Calculations on the Ho-Pt-In compound Ho12Pt7In [I4/mcm, no. 140] with r2SCAN meta-GGA yield an average QTAIM atomic volume of Ho of 17.5 Å3, an average QTAIM atomic volume of Pt of 31.8 Å3 and an average QTAIM atomic volume of In of 39.9 Å3.

With r2SCAN meta-GGA, we obtain for La2Pd3Ge2 (lanthanum palladium germanide) [C2/m, no. 12] an average QTAIM atomic volume of La of 21.9 Å3, an average QTAIM atomic volume of Pd of 20.7 Å3 and an average QTAIM atomic volume of Ge of 19.5 Å3.